Simulation summary

BaSrZr2O6 (#160)
functional: LDA
conventional cell volume (hexagonal axes): 422.7 Å³
number of formula units Z: 3

Co2AsS3 (#4)
functional: PBEsol
cell volume (Z = 2): 161.0 Å³

W3Ni3BP2 (#174)
functional: r2SCAN
unit cell volume (Z = 1): 104.0 Å³

CeRh2Hg (#225)
functional: PBE
unit-cell volume (16 atoms): 303.0 Å³

Ge2ZrTiO8 (C222)
functional: r²SCAN+D3(BJ)
cell volume: 278.3 Å³
number of atoms in the cell: 24
volume per atom: 11.60 Å³

GaAlBN3 (#156)
functional: LDA
unit-cell volume (Z = 1): 54.37 Å³

GeTe (#216)
functional: LAK
conventional cell volume: 317.0 Å³
number of formula units Z: 4

NaReO4 (F-43m)
functional: PBE
unit-cell volume (24 atoms): 808.3 Å³